First-principles data

BaTb2PdO5 (#62) / PBEsol / E_form: -2.76 eV per atom